First-principles data

1. triclinic C4H16B2N2 [No. 2]: r2SCAN+rVV10 rate of change of the band gap with pressure -49.1 meV/GPa, computed volume deformation potential of the band gap aV 0.47 eV, computed derivative of the smallest direct gap with respect to ln V -3.15 eV, bulk modulus 9.5 GPa